AgMg$_2$InS$_4$ (Cm), at 300 K by r²SCAN -> lattice thermal conductivity within one 100 nm grain (a) 1.0 W/(m K), lattice thermal conductivity within one 100 nm grain (b) 2.3 W/(m K), lattice thermal conductivity within one 100 nm grain (c) 1.5 W/(m K)
TiAuAl (P$\bar{6}$m2) by rev-vdW-DF2 -> lowest optical phonon at the zone centre (negative if imaginary) 105.7 cm⁻¹
Pb$_2$ZrTiO$_6$ (R3m), chromium at an interstitial site, in the growth that favours it most by r²SCAN with HSE06 band edges (remark: further charges may be stable) -> formation energy with Fermi level in mid gap 2.07 eV
AuSeO$_4$ (P$\bar{1}$) by r²SCAN+rVV10 shifted to the HSE06 gap -> refractive index at 589 nm (at 39° from a) 0.92, refractive index at 589 nm (at 48° from b) 1.94, refractive index at 589 nm (at 44° from c) 2.20
TlCrPa$_2$O$_8$ (Cmmm) by r²SCAN -> largest spin moment within a sphere 2.44 μB
In$_5$GaSe$_3$S$_3$ (Cm), atomically thin sheet, 2 layers by r²SCAN+D3(BJ)-ATM -> cleavage energy 0.2 J/m2
HfIr4Al3 (P4/mmm) by MS-B86bl -> theoretical band gap 0.0 eV
Zr$_3$Co$_3$Zn (Cmcm) by r²SCAN -> volume 16 Å³/atom
usovite (Ba$_2$CaMgAl$_2$F$_{14}$), holes by HSE06+SOC (remark: The holes are so heavy that they may hop rather than move in bands, which the calculation assumes) -> highest power factor over relaxation time (300 K) 7.5 ×10¹⁰ W/(m K² s), highest power factor over relaxation time (600 K) 7.3 ×10¹⁰ W/(m K² s), highest power factor over relaxation time (900 K) 6.3 ×10¹⁰ W/(m K² s)
Ba$_3$Pb(SO$_4$)$_4$ (Pm) by r²SCAN -> shear modulus 20.8 GPa, Young's modulus 55.8 GPa, Poisson ratio 0.34, density 4.89 g/cm³, hydrostatic bulk modulus 58.9 GPa, universal anisotropy index 1.1
CaSnIrO$_6$ (P$\bar{3}$1c) by r²SCAN -> electrons per atom (filled shells, Sn 5s) 0.6, band centre from the valence band top (filled shells, Sn 5s) -6.34 eV, electrons per atom (filled shells, Sn 5p) 0.8, band centre from the valence band top (filled shells, Sn 5p) -4.33 eV, electrons per atom (filled shells, Ir 5d) 6.0, band centre from the valence band top (filled shells, Ir 5d) -4.80 eV
Y$_2$AlGe (Amm2) by r²SCAN -> states at the Fermi level 0.34 per eV per atom